Computed values

1. F6O9Si2TiY4 in Cmcm, #63: r2SCAN constant-volume heat capacity (Cv, 50 K) 51 J/(mol K), constant-volume heat capacity (Cv, 100 K) 165 J/(mol K), constant-volume heat capacity (Cv, 200 K) 328 J/(mol K), constant-volume heat capacity (Cv, 298 K) 411 J/(mol K), constant-volume heat capacity (Cv, 600 K) 502 J/(mol K), constant-volume heat capacity (Cv, 1000 K) 530 J/(mol K)
2. SrInAlTe4 (strontium indium aluminum telluride) in P4/nbm, #125: r2SCAN+rVV10 constant-volume heat capacity (Cv, 50 K) 86.8 J/(mol K), constant-volume heat capacity (Cv, 100 K) 132.3 J/(mol K), constant-volume heat capacity (Cv, 200 K) 160.3 J/(mol K), constant-volume heat capacity (Cv, 298 K) 167.3 J/(mol K), constant-volume heat capacity (Cv, 600 K) 172.9 J/(mol K), constant-volume heat capacity (Cv, 1000 K) 173.6 J/(mol K)
3. O11P2W2 in Pnma, #62: r2SCAN constant-volume heat capacity (Cv, 50 K) 39 J/(mol K), constant-volume heat capacity (Cv, 100 K) 99 J/(mol K), constant-volume heat capacity (Cv, 200 K) 189 J/(mol K), constant-volume heat capacity (Cv, 298 K) 244 J/(mol K), constant-volume heat capacity (Cv, 600 K) 322 J/(mol K), constant-volume heat capacity (Cv, 1000 K) 352 J/(mol K)
4. BaGa4O7 in P63/m: r2SCAN constant-volume heat capacity (Cv, 50 K) 35 J/(mol K), constant-volume heat capacity (Cv, 100 K) 95 J/(mol K), constant-volume heat capacity (Cv, 200 K) 181 J/(mol K), constant-volume heat capacity (Cv, 298 K) 228 J/(mol K), constant-volume heat capacity (Cv, 600 K) 277 J/(mol K), constant-volume heat capacity (Cv, 1000 K) 290 J/(mol K)
5. Sr2FeF6 in P21/c: r2SCAN+U constant-volume heat capacity (Cv, 50 K) 44.1 J/(mol K), constant-volume heat capacity (Cv, 100 K) 109.8 J/(mol K), constant-volume heat capacity (Cv, 200 K) 177.3 J/(mol K), constant-volume heat capacity (Cv, 298 K) 199.8 J/(mol K), constant-volume heat capacity (Cv, 600 K) 217.8 J/(mol K), constant-volume heat capacity (Cv, 1000 K) 222.3 J/(mol K)
6. MnVO4 in Imma: r2SCAN+U constant-volume heat capacity (Cv, 50 K) 10.2 J/(mol K), constant-volume heat capacity (Cv, 100 K) 37.8 J/(mol K), constant-volume heat capacity (Cv, 200 K) 82.2 J/(mol K), constant-volume heat capacity (Cv, 298 K) 108.0 J/(mol K), constant-volume heat capacity (Cv, 600 K) 135.6 J/(mol K), constant-volume heat capacity (Cv, 1000 K) 144.6 J/(mol K)
7. europium oxyfluoride (EuOF) in R-3m, #166: r2SCAN constant-volume heat capacity (Cv, 50 K) 10.5 J/(mol K), constant-volume heat capacity (Cv, 100 K) 30.3 J/(mol K), constant-volume heat capacity (Cv, 200 K) 54.6 J/(mol K), constant-volume heat capacity (Cv, 298 K) 64.2 J/(mol K), constant-volume heat capacity (Cv, 600 K) 71.7 J/(mol K), constant-volume heat capacity (Cv, 1000 K) 73.8 J/(mol K)
8. wollastonite (calcium metasilicate) (CaSiO3) in P-1, #2: r2SCAN constant-volume heat capacity (Cv, 50 K) 10.0 J/(mol K), constant-volume heat capacity (Cv, 100 K) 32.5 J/(mol K), constant-volume heat capacity (Cv, 200 K) 66.0 J/(mol K), constant-volume heat capacity (Cv, 298 K) 85.0 J/(mol K), constant-volume heat capacity (Cv, 600 K) 110.0 J/(mol K), constant-volume heat capacity (Cv, 1000 K) 118.5 J/(mol K); vs experimental value: heat capacity 85.24 J/(mol K) (β, wollastonite, triclinic, 298 K)
9. 4H-barium manganite (BaMnO3) in P63/mmc, #194: r2SCAN+U constant-volume heat capacity (Cv, 50 K) 15.5 J/(mol K), constant-volume heat capacity (Cv, 100 K) 40.0 J/(mol K), constant-volume heat capacity (Cv, 200 K) 78.5 J/(mol K), constant-volume heat capacity (Cv, 298 K) 98.0 J/(mol K), constant-volume heat capacity (Cv, 600 K) 117.0 J/(mol K), constant-volume heat capacity (Cv, 1000 K) 121.5 J/(mol K)
10. FeSe2 in Pa-3: r2SCAN constant-volume heat capacity (Cv, 50 K) 9.3 J/(mol K), constant-volume heat capacity (Cv, 100 K) 35.7 J/(mol K), constant-volume heat capacity (Cv, 200 K) 60.6 J/(mol K), constant-volume heat capacity (Cv, 298 K) 67.8 J/(mol K), constant-volume heat capacity (Cv, 600 K) 72.9 J/(mol K), constant-volume heat capacity (Cv, 1000 K) 74.1 J/(mol K); vs experimental value: FeSe2 (Pnnm): heat capacity 72.9 J/(mol K) (298 K)
11. Ca2NiWO6 in P21/c: r2SCAN+U constant-volume heat capacity (Cv, 50 K) 25 J/(mol K), constant-volume heat capacity (Cv, 100 K) 79 J/(mol K), constant-volume heat capacity (Cv, 200 K) 156 J/(mol K), constant-volume heat capacity (Cv, 298 K) 194 J/(mol K), constant-volume heat capacity (Cv, 600 K) 232 J/(mol K), constant-volume heat capacity (Cv, 1000 K) 243 J/(mol K)
12. KLi4NbO5 (potassium lithium niobium oxide) in P-1, #2: r2SCAN constant-volume heat capacity (Cv, 50 K) 24 J/(mol K), constant-volume heat capacity (Cv, 100 K) 69 J/(mol K), constant-volume heat capacity (Cv, 200 K) 153 J/(mol K), constant-volume heat capacity (Cv, 298 K) 202 J/(mol K), constant-volume heat capacity (Cv, 600 K) 252 J/(mol K), constant-volume heat capacity (Cv, 1000 K) 266 J/(mol K)
13. EuFe4P12 in Im-3: r2SCAN constant-volume heat capacity (Cv, 50 K) 27 J/(mol K), constant-volume heat capacity (Cv, 100 K) 124 J/(mol K), constant-volume heat capacity (Cv, 200 K) 287 J/(mol K), constant-volume heat capacity (Cv, 298 K) 352 J/(mol K), constant-volume heat capacity (Cv, 600 K) 405 J/(mol K), constant-volume heat capacity (Cv, 1000 K) 416 J/(mol K)
14. Bi4Te5S in Cm: r2SCAN+rVV10 constant-volume heat capacity (Cv, 50 K) 149 J/(mol K), constant-volume heat capacity (Cv, 100 K) 213 J/(mol K), constant-volume heat capacity (Cv, 200 K) 239 J/(mol K), constant-volume heat capacity (Cv, 298 K) 245 J/(mol K), constant-volume heat capacity (Cv, 600 K) 248 J/(mol K), constant-volume heat capacity (Cv, 1000 K) 249 J/(mol K)
15. FSb3Sr5 in I4/mcm, #140: r2SCAN+rVV10 constant-volume heat capacity (Cv, 50 K) 110.7 J/(mol K), constant-volume heat capacity (Cv, 100 K) 176.4 J/(mol K), constant-volume heat capacity (Cv, 200 K) 209.7 J/(mol K), constant-volume heat capacity (Cv, 298 K) 216.9 J/(mol K), constant-volume heat capacity (Cv, 600 K) 222.3 J/(mol K), constant-volume heat capacity (Cv, 1000 K) 224.1 J/(mol K)
16. ScP5 (scandium phosphide) in P21/m, #11: r2SCAN constant-volume heat capacity (Cv, 50 K) 17.4 J/(mol K), constant-volume heat capacity (Cv, 100 K) 56.4 J/(mol K), constant-volume heat capacity (Cv, 200 K) 105.0 J/(mol K), constant-volume heat capacity (Cv, 298 K) 125.4 J/(mol K), constant-volume heat capacity (Cv, 600 K) 142.8 J/(mol K), constant-volume heat capacity (Cv, 1000 K) 147.0 J/(mol K)